Task: estimate the time-dependent LDA result for URh2B2C [No. 139].
Answer: TDDFT principal electron energy-loss peak position 31.4 eV